DFT results

Calculations on orthorhombic LaMgZn2 (Amm2, No. 38) with HSE06 yield a cell volume V of 192.4 Å³ and a number of formula units Z of 2.
Calculations on TiWO2 (Pmn21) with r²SCAN yield a cell volume V (Z = 6) of 290.6 Å³.
With r²SCAN, we obtain for Y8RhSe7 (Cmmm) a cell volume V (32 atoms) of 771.2 Å³.
Calculations on orthorhombic InGaP2 (Pmn21, No. 31) with PBEsol yield a cell volume V (8 atoms) of 180.8 Å³.
With rev-vdW-DF2, we obtain for rhombohedral CaPbTl2Se2Cl2 (R3m, No. 160) a cell volume V (hexagonal axes) of 730.5 Å³, a number of atoms in the cell of 24 and a volume per atom of 30.44 Å³.
With mBEEF, we obtain for tetragonal HgIn2Se4 (P-42m, No. 111) a cell volume V (7 atoms) of 212.4 Å³.
With r²SCAN, we obtain for cubic PuSn3 (Pm-3m, No. 221) a cell volume V (Z = 1) of 102.0 Å³ and a volume per atom of 25.50 Å³.
With r²SCAN+rVV10, we obtain for U2HfS6 (C2/m) a cell volume V of 461.5 Å³, a number of formula units Z of 2 and a volume per atom of 25.64 Å³.